First-principles data

Within r2SCAN with spin-orbit coupling, by independent particles and with the shift to HSE06's gap, at long wavelengths, Ba2HfS4 (space group I4/mmm) (gap: HSE06, wavelength: 589, thickness: 500) is found to have an independent-particle refractive index with SOC in the long-wavelength limit of 2.46 and a long-wavelength birefringence in the independent-particle approximation with spin-orbit coupling of 0.031. Within r2SCAN with spin-orbit coupling, by independent particles and with the shift to HSE06's gap, at long wavelengths, Ba2OTe (space group P4/nmm) (gap: HSE06, wavelength: 589, thickness: 500) is found to have an independent-particle refractive index with SOC in the long-wavelength limit of 2.21 and a long-wavelength birefringence in the independent-particle approximation with spin-orbit coupling of 0.055. Within r2SCAN with spin-orbit coupling, by independent particles and with the shift to HSE06's gap, at long wavelengths, AgAu3Se2 (space group R-3m) (gap: HSE06, wavelength: 589, thickness: 500) is found to have an independent-particle refractive index with SOC in the long-wavelength limit of 3.25 and a long-wavelength birefringence in the independent-particle approximation with spin-orbit coupling of 0.271.